Sm (Sm type, rhombohedral, R-3m, 9 atoms per cell, 298 K, hexagonal axes) by measurement -> volume of the conventional unit cell 298.1 Å³, or 33.12 Å³ per atom
NaAlSiO4 (low nepheline, hexagonal, P63, 56 atoms per cell) by measurement -> volume of the conventional unit cell 719.4 Å³, or 12.85 Å³ per atom